[r²SCAN] HfCo2Pd in P4/mmm: Hf 5d partial density of states at the Fermi level per eV per Hf atom = 0.22, Co 3d partial density of states at the Fermi level per eV per Co atom = 0.74, Pd 4d partial density of states at the Fermi level per eV per Pd atom = 0.059
[r²SCAN] SrYRu2Si2 in P4mm: Sr 4d partial density of states at the Fermi level per eV per Sr atom = 0.90, Y 4d partial density of states at the Fermi level per eV per Y atom = 0.82, Ru 4d partial density of states at the Fermi level per eV per Ru atom = 0.49, Si 3p partial density of states at the Fermi level per eV per Si atom = 0.31
[r²SCAN+rVV10] CsCuPaTe4 in P21/m: Cu 3d partial density of states at the Fermi level per eV per Cu atom = 0.040, Pa 6d partial density of states at the Fermi level per eV per Pa atom = 0.041, Pa 5f partial density of states at the Fermi level per eV per Pa atom = 0.72, Te 5s partial density of states at the Fermi level per eV per Te atom = 0.004, Te 5p partial density of states at the Fermi level per eV per Te atom = 0.081
[r²SCAN] ZrPd2Au6 in C2/m: Zr 4d partial density of states at the Fermi level per eV per Zr atom = 0.82, Pd 4d partial density of states at the Fermi level per eV per Pd atom = 0.20, Au 5d partial density of states at the Fermi level per eV per Au atom = 0.084
[r²SCAN] La2Au2Al in C2/m: La 5d partial density of states at the Fermi level per eV per La atom = 1.12, La 4f partial density of states at the Fermi level per eV per La atom = 0.13, Au 5d partial density of states at the Fermi level per eV per Au atom = 0.088, Al 3p partial density of states at the Fermi level per eV per Al atom = 0.78
[r²SCAN] La3Ni2Si4 in C2/m: La 5d partial density of states at the Fermi level per eV per La atom = 0.61, La 4f partial density of states at the Fermi level per eV per La atom = 0.065, Ni 3d partial density of states at the Fermi level per eV per Ni atom = 0.62, Si 3p partial density of states at the Fermi level per eV per Si atom = 0.37
[r²SCAN] Mo3Mn3Si2 in R32: Mo 4d partial density of states at the Fermi level per eV per Mo atom = 0.62, Mn 3d partial density of states at the Fermi level per eV per Mn atom = 0.64, Si 3p partial density of states at the Fermi level per eV per Si atom = 0.15
[r²SCAN] ScZrTiAl in P4/nmm: Sc 3d partial density of states at the Fermi level per eV per Sc atom = 0.78, Zr 4d partial density of states at the Fermi level per eV per Zr atom = 0.62, Ti 3d partial density of states at the Fermi level per eV per Ti atom = 0.99, Al 3p partial density of states at the Fermi level per eV per Al atom = 0.22
[r²SCAN] quaternary Heusler MnFeCoSi: Mn 3d partial density of states at the Fermi level per eV per Mn atom = 0.30, Fe 3d partial density of states at the Fermi level per eV per Fe atom = 0.58, Co 3d partial density of states at the Fermi level per eV per Co atom = 0.22, Si 3p partial density of states at the Fermi level per eV per Si atom = 0.071
[r²SCAN] Sr2Ag3AlGe4 in P-4m2: Sr 4d partial density of states at the Fermi level per eV per Sr atom = 0.20, Ag 4d partial density of states at the Fermi level per eV per Ag atom = 0.077, Al 3p partial density of states at the Fermi level per eV per Al atom = 0.052, Ge 4s partial density of states at the Fermi level per eV per Ge atom = 0.037, Ge 4p partial density of states at the Fermi level per eV per Ge atom = 0.39
[r²SCAN] Ca2ScIr7P3 in Cm: Ca 3d partial density of states at the Fermi level per eV per Ca atom = 0.24, Sc 3d partial density of states at the Fermi level per eV per Sc atom = 0.45, Ir 5d partial density of states at the Fermi level per eV per Ir atom = 0.52, P 3p partial density of states at the Fermi level per eV per P atom = 0.32
[r²SCAN] Sc4PbC2Bi in P-6m2: Sc 3d partial density of states at the Fermi level per eV per Sc atom = 0.67, Pb 6s partial density of states at the Fermi level per eV per Pb atom = 0.026, Pb 6p partial density of states at the Fermi level per eV per Pb atom = 0.31, C 2p partial density of states at the Fermi level per eV per C atom = 0.019, Bi 6s partial density of states at the Fermi level per eV per Bi atom = 0.012, Bi 6p partial density of states at the Fermi level per eV per Bi atom = 0.24
[r²SCAN] Au3Sn2Bi in P21/m: Au 5d partial density of states at the Fermi level per eV per Au atom = 0.10, Sn 5s partial density of states at the Fermi level per eV per Sn atom = 0.089, Sn 5p partial density of states at the Fermi level per eV per Sn atom = 0.50, Bi 6s partial density of states at the Fermi level per eV per Bi atom = 0.020, Bi 6p partial density of states at the Fermi level per eV per Bi atom = 0.70
[r²SCAN] Zr2TiRh4As4 in Pm: Zr 4d partial density of states at the Fermi level per eV per Zr atom = 0.78, Ti 3d partial density of states at the Fermi level per eV per Ti atom = 1.41, Rh 4d partial density of states at the Fermi level per eV per Rh atom = 0.81, As 4s partial density of states at the Fermi level per eV per As atom = 0.024, As 4p partial density of states at the Fermi level per eV per As atom = 0.34
[r²SCAN] MgZrAu6 in C2/m: Zr 4d partial density of states at the Fermi level per eV per Zr atom = 0.94, Au 5d partial density of states at the Fermi level per eV per Au atom = 0.073
[r²SCAN+rVV10] La4ZrAs5 in I4: La 5d partial density of states at the Fermi level per eV per La atom = 0.30, La 4f partial density of states at the Fermi level per eV per La atom = 0.048, Zr 4d partial density of states at the Fermi level per eV per Zr atom = 0.51, As 4s partial density of states at the Fermi level per eV per As atom = 0.002, As 4p partial density of states at the Fermi level per eV per As atom = 0.081
[r²SCAN] Y3As2S in Immm: Y 4d partial density of states at the Fermi level per eV per Y atom = 0.40, As 4s partial density of states at the Fermi level per eV per As atom = 0.002, As 4p partial density of states at the Fermi level per eV per As atom = 0.078, S 3p partial density of states at the Fermi level per eV per S atom = 0.049
[r²SCAN] Ta2Mn3Os in R-3m: Ta 5d partial density of states at the Fermi level per eV per Ta atom = 0.83, Mn 3d partial density of states at the Fermi level per eV per Mn atom = 0.69, Os 5d partial density of states at the Fermi level per eV per Os atom = 0.54
[r²SCAN] Nb2Mn3Pt in R-3m: Nb 4d partial density of states at the Fermi level per eV per Nb atom = 1.37, Mn 3d partial density of states at the Fermi level per eV per Mn atom = 0.60, Pt 5d partial density of states at the Fermi level per eV per Pt atom = 0.31
[r²SCAN] CsCl-type NpAs in Pm-3m: Np 6d partial density of states at the Fermi level per eV per Np atom = 0.58, Np 5f partial density of states at the Fermi level per eV per Np atom = 0.75, As 4s partial density of states at the Fermi level per eV per As atom = 0.029, As 4p partial density of states at the Fermi level per eV per As atom = 0.37
[r²SCAN] ScPdP in P21/m: Sc 3d partial density of states at the Fermi level per eV per Sc atom = 0.22, Pd 4d partial density of states at the Fermi level per eV per Pd atom = 0.097, P 3p partial density of states at the Fermi level per eV per P atom = 0.078
[r²SCAN] L12 LaPb3 in Pm-3m: La 5d partial density of states at the Fermi level per eV per La atom = 0.60, La 4f partial density of states at the Fermi level per eV per La atom = 0.26, Pb 6s partial density of states at the Fermi level per eV per Pb atom = 0.083, Pb 6p partial density of states at the Fermi level per eV per Pb atom = 0.57
[r²SCAN] Y6Co2Pd in Immm: Y 4d partial density of states at the Fermi level per eV per Y atom = 0.91, Co 3d partial density of states at the Fermi level per eV per Co atom = 0.59, Pd 4d partial density of states at the Fermi level per eV per Pd atom = 0.13
[r²SCAN] TiCrSi in Pnma: Ti 3d partial density of states at the Fermi level per eV per Ti atom = 0.67, Cr 3d partial density of states at the Fermi level per eV per Cr atom = 0.68, Si 3p partial density of states at the Fermi level per eV per Si atom = 0.13